Simulation summary

NaRbTeCl6 (P312) was studied in HSE06 (remark: doubtful), where its directional harmonic mean hole mass ⟨1/mh*⟩⁻¹ equals 4.849 m₀.
Within PBEsol, SnTi2PbO6 (Amm2) is found to have a heat of formation of -2.4 eV atom⁻¹.
a crystalline VAlN2 gate on a-Al2O3, interfacial oxygen 2 nm⁻² was studied in r²SCAN with HSE06 band edges (remark: a learned potential made the glass; doubtful), where its Schottky barrier to the valence band equals 3.838 eV.
Within r²SCAN+rVV10, tetragonal lanthanum oxyfluoride (100) on a cubic strontium titanate (100) substrate, coincidence cell 2 is found to have an interface separation energy of 2.04 J m-2, a shortest film–substrate distance of 1.85 Å and an interfacial dipole of -1.41 eV.